Calculated properties

Rh2Ag [#164] by PBEsol => bulk modulus 213 GPa
Ba3S2Te [#164] by PBEsol+D3(BJ) => lowest optical phonon at the zone centre (negative if imaginary) 65.38 cm⁻¹
3R-CuRhO2, (10-11) facet by r2SCAN => surface energy 1.70 J/m2
SrAl6Zn4 [#187] by r2SCAN => density 4.328 g/cm³, mean distance to the nearest neighbour 2.664 Å, lattice constant a 7.378 Å, lattice constant c 4.159 Å, mean distance from the Al site to its first shell of neighbours 2.891 Å
LaWN3 [#26] by PET-MAD-S 1.6 (machine-learned potential) => formation energy -1.24 eV/atom
MgIn8 [I4/mmm], (301) surface, ending in MgIn8 over MgIn8 by r2SCAN => work function 3.88 eV
Sc3IrO [Pm-3m] by r2SCAN => states at the Fermi level per eV per atom of its element (Sc 3d) 1.19, states at the Fermi level per eV per atom of its element (Ir 5d) 0.55, states at the Fermi level per eV per atom of its element (O 2p) 0.019
LaIn3S6 [#11], temperature: 300 K by r2SCAN => lattice thermal conductivity 1.3 W/(m K), isotopically pure lattice thermal conductivity 1.3 W/(m K), lattice thermal conductivity in 100 nm grains 1.1 W/(m K), lattice thermal diffusivity 0.76 mm²/s, isochoric heat capacity 1.70 MJ/(m³ K), heat capacity weighted anharmonic linewidth percent of frequency 4.3
Pd8Zn [#139] by optPBE-vdW => volume 15.3 Å³/atom
CdMg3SeTe3 [R3m], at 2 GPa by PET-OMAD-S (machine-learned potential) => volume 30.4 Å³/atom
C8H4ClNO2 [Pna21] by r2SCAN+rVV10 => electron density of states mass 5.2 m_e, effective density of conduction states at 300 K 2.9e+20 per cm³, distance to the next conduction band 0.00 eV, hole mass 16 m_e, hole density of states mass 18 m_e, effective density of valence states at 300 K 1.9e+21 per cm³
AlB2-type NbB2 by r2SCAN => rms displacement at 298 K (Nb, c) 0.056 Å, rms displacement at 298 K (Nb, perpendicular to c) 0.048 Å, rms displacement at 298 K (B, c) 0.065 Å, rms displacement at 298 K (B, perpendicular to c) 0.057 Å
Zr2FeRh [#225] by r2SCAN => formation energy -0.44 eV/atom
AgMnCrS4 [Imma], at 300 K by r2SCAN (remark: metallic, and in good metals electrons carry most of the heat; the lattice part leaves out scattering by electrons, so may be too high) => lattice thermal conductivity within one 100 nm grain (a) 3.3 W/(m K), lattice thermal conductivity within one 100 nm grain (b) 3.8 W/(m K), lattice thermal conductivity within one 100 nm grain (c) 3.5 W/(m K)
SrCu2Si [#63] by r2SCAN => field gradient Vzz (Sr) -2.77 ×10²¹ V/m², field gradient's asymmetry (Sr) 0.26, quadrupole coupling size (Sr) 20.4 MHz, highest NQR line (Sr) 3.38 MHz, field gradient Vzz (Si) 0.61 ×10²¹ V/m², field gradient's asymmetry (Si) 0.40
BaGeSi3O9 [#188], electrons by r2SCAN with spin–orbit coupling => Seebeck coefficient at 300 K (doping 1e+18 per cm³) -417 μV/K, Seebeck coefficient at 300 K (doping 1e+19 per cm³) -225 μV/K, Seebeck coefficient at 300 K (doping 1e+20 per cm³) -73 μV/K
BaGaH4I [C2/m] by r2SCAN with spin–orbit coupling => valence spin splitting 0.00 meV, valence spin splitting coefficient α 0.00 eV Å, conduction spin splitting 0.00 meV, conduction spin splitting coefficient α 0.00 eV Å
CdSiSbAs [#24] by r2SCAN => formation energy -0.07 eV/atom
AgAlSiTe2Se2 [#1] by HSE06 => calculated band gap 2.39 eV
Ta2NbPt8 [#12] by r2SCAN => states at the Fermi level 0.41 per eV per atom
Sr3CaRhO6 [R-3c] by r2SCAN => magnetic moment 0.09 μB/atom
Ag2HgGeTe3S [#8], electrons by r2SCAN with spin–orbit coupling (remark: The undoped crystal's own electrons and holes change the coefficient by 10 μV/K or more up to 10¹⁸ per cm³ at 600 K and up to 10¹⁹ at 900 K, and the second set's often at heavier doping and lower temperature too. Those values hang on the gap, and on giving electrons and holes the same relaxation time. r2SCAN usually makes a gap too narrow. HSE06 gives these bands a gap of 0.62 eV) => highest power factor over relaxation time (with a coefficient of at least 100 microvolt per K, 300 K) 5.0 ×10¹⁰ W/(m K² s)
TmPdGa [#62] by r2SCAN => volume 18.8 Å³/atom
TaCoB [Pmmn] by r2SCAN => nearest neighbours (Co–B) 2.10 Å, nearest neighbours (Ta–B) 2.39 Å